{"compound": "KH3Se2O8", "space_group": "P21/c", "system": "small electron polaron", "method": "DFT (r2SCAN)", "EST [eV]": 2.19, "Ec − Et [eV]": 4.57, "energy cost of the lattice distortion [eV]": 2.38, "hopping activation energy Ea [eV]": 1.43}
{"compound": "BZO", "space_group": "I4/mcm", "system": "hole trapped by its own lattice distortion", "method": "DFT (r2SCAN)", "EST [eV]": 0.36, "level energy relative to the VBM (E − E_VBM) [eV]": 1.34, "energy cost of the lattice distortion [eV]": 0.98}